Q: What does HSE06 hybrid DFT give for Sn2H4O2SSe in Pc?
A: The computed band gap is 3.1 eV.

Task: estimate the r2SCAN+rVV10 result for CsTlSiSeS2 in C2/m.
Answer: field gradient Vzz (Cs) 3.18 ×10²¹ V/m², field gradient's asymmetry (Cs) 0.03, quadrupole coupling size (Cs) 0.264 MHz, highest NQR line (Cs) 0.057 MHz, field gradient Vzz (Tl) -11.6 ×10²¹ V/m² and field gradient's asymmetry (Tl) 0.31